DFT results

We ran r²SCAN+rVV10 on In7Bi5 [Cm] and found that its density of states at the Fermi level is 0.44 per eV per atom.
We ran PET-MAD-S 1.6 (machine-learned potential) on AuAs [Cmcm, no. 63] (remark: doubtful: it relaxed to a cell whose proportions differ from the given one's by over 8%) and found that its cell volume per atom is 21.1 Å^3/atom.
When CsNaPb2Cl6 [R3] is calculated with r²SCAN+rVV10, the cell volume per atom is 32.0 Å^3/atom.
When wurtzite cadmium sulfide [P63mc, no. 186] (+4.5% biaxial strain in the (0001) plane) is calculated with WC, the calculated lowest direct bandgap is 0.847 eV. In the lab, unstrained CdS (P63mc) shows a band gap of 2.42 eV (bulk).
When barium chromate(V) (Ba3Cr2O8) [C2, no. 5] is calculated with r²SCAN+U, the largest local moment is 0.77 μB, the Js is 0.11 T and the energy advantage of parallel spin alignment over the best alternative arrangement is 1 meV per magnetic atom.
When InSb2Te4 [R-3m, no. 166] is calculated with PBEsol + spin-orbit coupling, the superconducting gap Δ is 0.87 meV, the superconducting gap spread is 19 %, the London penetration length is 70 nm, the ξ is 70 nm, the renormalized Sommerfeld coefficient γ0(1 + λep) is 18 mJ/(K² mol of formula units) and the N_↑(EF) + N_↓(EF) is 0.57 per eV per atom.
We ran r²SCAN+rVV10 on Sr4OBr6 [P63mc, no. 186] and found that its effective mass of electrons in the (001) plane is 0.32 m₀ and its electron effective mass along [001] is 0.31 m₀.
We ran r²SCAN+rVV10 on the (11-20) surface plane of calcium titanate (CaTiO3) [R-3, no. 148] and found that its surface energy σ is 1.14 J/m2.
When a film of NiAs on GaN (0001) is calculated with DFT (r2SCAN), the interfacial energy γ is 1.54 J/m2.
When RbInS2 [I4/mcm, no. 140] is calculated with r²SCAN+rVV10 shifted to the HSE06 gap, the long-wavelength refractive index is 2.16, the optical permittivity ε_opt is 4.65, the real part of the complex refractive index at 589 nm is 2.25, the zero-frequency electronic birefringence Δn(0) is 0.177, the birefringence Δn at 589 nm is 0.197 and the Abbe coefficient is 16.
When Sr2RhSi [R3m, no. 160] is calculated with r²SCAN+rVV10, the electric field gradient Vzz at Rh is 7.00 ×10²¹ V/m², the rhodium electric field gradient (EFG) asymmetry parameter is 0.00, the electric field gradient Vzz at Si is 4.05 ×10²¹ V/m² and the silicon electric field gradient (EFG) asymmetry parameter is 0.00.
We ran r²SCAN+rVV10 on NbCrP3 [Cmc21, no. 36] and found that its largest local moment is 1.95 μB, its Js is 0.00 T, its abs((N_↑ − N_↓)/(N_↑ + N_↓)) at EF is 0.00 % and its energy advantage of parallel spin alignment over the best alternative arrangement is -65 meV per magnetic atom.
We ran r²SCAN+rVV10 on Sc2SiTe5 [P1, no. 1] and found that its net spin moment is 0.00 μB per atom.
We ran DFT (r2SCAN) on Sr3CaMn2O5S2 [I-4m2, no. 119] and found that its largest magnetic moment from the spin density integrated over an atomic sphere is 3.05 μB and its E(best non-AM order) − E(best AM order) is -24 meV per magnetic atom.
When BiP4O12 [C2/c, no. 15] is calculated with DFT (r2SCAN), the centroid of the phonon DOS is 508 cm^-1, the Debye temperature from the mean lattice vibrational frequency is 975 K, the maximum phonon gap is 99 cm^-1, the zero-point vibrational energy is 94.6 meV per atom and the cv at 298 K is 0.513 J/(g K).
When Sc6Si2PSe3 [C2/m, no. 12] is calculated with DFT (r2SCAN), the bulk modulus K is 85 GPa.
We ran DFT (r2SCAN) on BaLu2O4 [Fd-3m, no. 227] (at 600 K) and found that its κph is 3.8 W m-1 K-1, its phonon thermal conductivity of the isotopically pure crystal is 3.8 W m-1 K-1, its κL at 100 nm grain size is 2.7 W m-1 K-1, its phonon thermal diffusivity is 1.6 mm²/s, its constant-volume heat capacity is 2.36 MJ/(m³ K) and its heat-capacity-weighted anharmonic linewidth-to-frequency ratio in percent is 6.2.
We ran DFT (r2SCAN) on Zr9Ni2P4 [P4/mbm, no. 127] and found that its Ni–P nearest-neighbor distance is 2.31 Å, its Zr–Ni nearest-neighbor distance is 2.69 Å and its Zr–P nearest-neighbor distance is 2.72 Å.
We ran r²SCAN+rVV10 on CuGaBrCl3 [P1, no. 1] and found that its highest lattice vibrational frequency is 378 cm^-1, its highest zone-centre LO frequency is 378 cm^-1, its centroid of the phonon DOS is 160 cm^-1, its Debye temperature from the mean lattice vibrational frequency is 307 K, its maximum phonon gap is 64 cm^-1 and its zero-point vibrational energy is 29.8 meV per atom.
When La4Ir2Te [R-3m, no. 166] is calculated with r²SCAN+rVV10, the density of states at the Fermi level with spin-orbit coupling is 0.39 per eV per atom.
When a bilayer with antimonene on top of TeO2 is calculated with r²SCAN+rVV10, the interlayer binding energy is 12.84 meV/Å², the vdW gap width is 3.315 Å and the interface dipole potential step is 0.063 eV.
We ran DFT (r2SCAN) on Ca4Ir7Sb6 [Im-3m, no. 229] and found that its phonon energy at 50% accumulation of the 77 K electrical resistivity is 12 meV.
When electron carriers in LiSrN [P42/mmc, no. 131] is calculated with HSE06 + spin-orbit coupling, the thermoelectric power (TEP) at 600 K with doping of 1e+18 per cubic centimetre is -418 uV/K, the thermoelectric power (TEP) at 600 K with doping of 1e+19 per cubic centimetre is -226 uV/K and the thermoelectric power (TEP) at 600 K with doping of 1e+20 per cubic centimetre is -78 uV/K.
When La4Ga2O9 [P21/c, no. 14] is calculated with r²SCAN+rVV10, the density ρ is 5.74 g/cm³, the formation energy ΔEcp relative to the most competing phases is 17 meV per atom and the cohesive energy per atom is 6.50 eV per atom.